When YSi (001) covered by NdPt$_2$ (100) is calculated with r2SCAN+rVV10, the work of separation is 2.78 J/m2, the minimum distance across the interface d$_{min}$ is 2.41 Å and the ΔΦ (NdPt$_2$ relative to YSi) is 1.08 eV.
We ran r2SCAN+rVV10 on P21/m MoTe2(001) on Pnma PdGe(111) and found that its work of separation is 1.11 J/m2, its minimum distance across the interface d$_{min}$ is 2.65 Å and its ΔΦ (MoTe$_2$ relative to PdGe) is 0.14 eV.
We ran r2SCAN+rVV10 on ZrSiO$_4$ (110) covered by NiSi (001) (remark: this method failed a lab check: work of separation) and found that its work of separation is 1.13 J/m2.
We ran r2SCAN+rVV10 on AlN (11-20) covered by TiRe (110) (remark: this method failed a lab check: work of separation) and found that its work of separation is 2.80 J/m2.
When the MoCoTeO$_6$ bilayer is calculated with r2SCAN+rVV10, the work of separation is 0.542 J/m2, the tangential interface stiffness (K$_t$) is 47.4 GPa/nm and the spacing between the closest atomic planes of the two layers is 1.274 Å.
When P63/mmc Zr(10-10) on F-43m CdTe(110) is calculated with r2SCAN+rVV10 (remark: this method failed a lab check: work of separation), the work of separation is 1.94 J/m2.
When 4H SiC (11-20) covered by MgTi$_2$O$_5$ (110) is calculated with r2SCAN+rVV10, the work of separation is 2.25 J/m2, the minimum distance across the interface d$_{min}$ is 1.70 Å and the interfacial dipole is -1.42 eV.
We ran r2SCAN+rVV10 on P21 Te2O5(001) on P63/mmc MoS2(0001) and found that its work of separation is 0.226 J/m2, its minimum distance across the interface d$_{min}$ is 2.99 Å and its interfacial dipole is 0.0180 eV.